| Crystal | Symmetry | Functional | Remark | Highest Γ-point phonon frequency [cm⁻¹] |
|---|---|---|---|---|
| WMoCSi | P3m1 | MACE-MPA-0 (machine-learned potential) | without LO-TO splitting | 506 |
| ZrBr2Cl2 | Cmmm, No. 65 | r²SCAN+rVV10 | without LO-TO splitting | 368 |